Crystal  Space group  System  Functional  Static relative permittivity supplied to AMSET  Effective polar optical phonon energy ħω_po [meV]
Ag$_{2}$MgSiSe$_{4}$  No. 121  -  phonons at Γ and the response to a field (r2SCAN+rVV10)  8.5  32
cadmium nickel oxide Cd$_{2}$NiO$_{4}$  No. 91  temperature: 600, bands: hse06, carriers: holes, doping: 19  phonons at Γ and the response to a field (r2SCAN+U)  16.4  35